DFT results

Zr2P3S in P4mm
functional: r2SCAN+rVV10
K_0: 137 GPa